Calculated properties

Within HSE, Sc11Ga20WO48 (F222) is found to have a computed minimum direct energy gap of 1.27 eV.